Calculated properties

Ga6SSe5 [#156], Ga-site Ge (Ge_Ga) (site 4 of 6), 1 in 24 by rVV10 → theoretical gap between filled and empty levels 0.000 eV
ordered Sn0.25Si0.75 [#1], neutral Sn vacancy defect (Vac_Sn) (site 1 of 2), 32-atom cell by PBEsol → theoretical gap between filled and empty levels 0.000 eV
Sc4Rh5In [P4/mmm], neutral Rh vacancy (next to 6 Rh and 8 Sc), 40-atom cell by r2SCAN → theoretical gap between filled and empty levels 0.000 eV
CdCu2GeSe3Te [#8] by HISS → theoretical gap between filled and empty levels 1.140 eV
AgAlSiS4 [I-4], Sn substituting for Al, 1 in 5 by HSE06 → theoretical gap between filled and empty levels 0.710 eV, net spin moment of the cell 1 μB, largest spin moment on one atom 0.206 μB
Ga3In2P2Sb3 [#8], neutral Ga-on-In antisite defect (Ga_In) (next to 2 P and 2 Sb), 30-atom cell by PBEsol → theoretical gap between filled and empty levels 0.000 eV